CuTa$_{3}$S$_{6}$ (space group P6$_{3}$22) / r2SCAN+rVV10 / density: 7.58 g/cm³ / cohesive energy: 5.89 eV/atom / states at Fermi level: 0.50 per eV per atom
NaBa$_{2}$TcO$_{6}$ (space group Fm$\bar{3}$m) / r2SCAN / density: 5.77 g/cm³ / energy above competing phases: -83 meV/atom / cohesive energy: 5.20 eV/atom
LiSbTe$_{2}$ (space group R$\bar{3}$m) / PBEsol / density: 5.824 g/cm³ / mean distance to the nearest neighbour: 2.994 Å / lattice constant a: 4.273 Å / lattice constant c: 20.77 Å / mean distance from the Li site to its 6 nearest neighbours: 2.974 Å
CrAu4 (space group I4/m) / r2SCAN / density: 16.35 g/cm³ / energy above competing phases: -10 meV/atom / cohesive energy: 3.52 eV/atom / states at Fermi level: 0.25 per eV per atom
Ga$_{2}$SiO$_{5}$ (space group P2$_{1}$/m) / r2SCAN / density: 4.33 g/cm³ / energy above competing phases: 25 meV/atom / cohesive energy: 5.48 eV/atom
NaClO$_{3}$ (space group R3m) / r2SCAN / density: 2.44 g/cm³ / energy above competing phases: 172 meV/atom / cohesive energy: 2.86 eV/atom; vs measured: NaClO3 (FeSi type, P213): density = 2.49 g/cm³
Cr$_{2}$Ga$_{3}$ (space group P4/m) / r2SCAN / density: 7.01 g/cm³ / cohesive energy: 3.13 eV/atom / states at Fermi level: 0.551 per eV per atom
KMgBO$_{3}$ (space group P2$_{1}$3) / r2SCAN / density: 2.57 g/cm³ / energy above competing phases: 1 meV/atom / cohesive energy: 5.51 eV/atom; vs measured: density = 2.543 g/cm³ (powder, X-ray density, X-ray diffraction)
Na3AgCu2O6 (space group Pmmm) / r2SCAN+rVV10 / density: 4.74 g/cm³ / energy above competing phases: 59 meV/atom / cohesive energy: 3.68 eV/atom
Ba$_{2}$IrH$_{2}$ (space group I4/mmm) / r2SCAN+D3 / density: 6.17 g/cm³ / states at Fermi level: 0.34 per eV per atom
anti-K2NiF4-type K$_{4}$OBr$_{2}$ / r2SCAN+rVV10 / density: 2.60 g/cm³ / cohesive energy: 3.01 eV/atom
Gd$_{5}$Sn$_{3}$ (space group P6$_{3}$/mcm) / r2SCAN / density: 7.98 g/cm³ / energy above competing phases: 20 meV/atom / cohesive energy: 4.56 eV/atom / states at Fermi level: 0.29 per eV per atom
FeCrTeO6 (space group P42nm) / r2SCAN+U / density: 5.76 g/cm³ / energy above competing phases: 2 meV/atom
Ba$_{3}$Ti$_{4}$F$_{18}$ (space group P$\bar{1}$) / r2SCAN / density: 3.77 g/cm³ / energy above competing phases: 5 meV/atom / cohesive energy: 5.46 eV/atom
TlCl (space group Cmmm) / r2SCAN+rVV10 / density: 6.60 g/cm³ / energy above competing phases: 34 meV/atom / cohesive energy: 3.01 eV/atom; vs measured: TlCl (CsCl type (B2), Pm-3m): density = 7 g/cm³; TlCl (Pm-3m): cohesive energy = 2.6 eV per atom
BaPdH$_{3}$ (space group P6$_{3}$/mmc) / r2SCAN / density: 5.68 g/cm³ / cohesive energy: 3.06 eV/atom / states at Fermi level: 0.37 per eV per atom